Computed values

- trigonal RaMnO2 (P3121): r²SCAN+U energy offset ΔE to the next same-spin valence band 0.00 eV
- tetragonal Fr4CrTe4 (I-42m): r²SCAN+rVV10 energy offset ΔE to the next same-spin valence band 0.00 eV
- monoclinic Co3Mn3Sn2O16 (Cm): r²SCAN+U energy offset ΔE to the next same-spin valence band 0.01 eV
- TlVSbI6 (P312): r²SCAN+U+rVV10 energy offset ΔE to the next same-spin valence band 0.02 eV
- orthorhombic lithium cuprate (Li2CuO2) (Immm): r²SCAN energy offset ΔE to the next same-spin valence band 0.89 eV
- MgMn3TiO8 (C2/m): r²SCAN+U energy offset ΔE to the next same-spin valence band 0.31 eV
- Rb3Mg2NpS6 (C2/m): r²SCAN+rVV10 energy offset ΔE to the next same-spin valence band 0.13 eV
- CeUH2Br4 (P-6m2): r²SCAN+rVV10 energy offset ΔE to the next same-spin valence band 0.00 eV